DFT results

Compound & Symmetry & Theory & Result \\
\hline
Li$_{2}$Cd$_{2}$PBi & R3m, No. 160 & SevenNet-l3i5 (machine-learned potential) & unit cell volume (hexagonal axes) 416.8 Å³; number of atoms in the cell 18 \\
MoAg$_{4}$ & I4/m, No. 87 & r2SCAN & cell volume V (Z = 2) 174.5 Å³ \\
zinc cyanamide & I$\bar{4}$2d, No. 122 & HSE06 & cell volume V (32 atoms) 429.9 Å³ \\
Zr$_{3}$MoZn$_{2}$ & Cmmm, No. 65 & r2SCAN+SOC & unit-cell volume 222.3 Å³; number of atoms in the cell 12 \\
YZr$_{2}$TaO$_{8}$ & P2/c, No. 13 & HSE06 & volume of the conventional unit cell 282.5 Å³; number of formula units Z 2 \\
EuNiCu2 & R3m & r2SCAN & volume of the conventional unit cell (hexagonal axes, 12 atoms) 214.6 Å³ \\
V$_{2}$Te$_{3}$ & R$\bar{3}$, No. 148 & MACE-MPA-0 (machine-learned potential) & conventional cell volume (hexagonal axes) 751.1 Å³; number of atoms in the cell 30 \\
Ni$_{2}$CuAl$_{4}$ & I4/mmm, No. 139 & LDA & volume of the conventional unit cell (14 atoms) 183.2 Å³ \\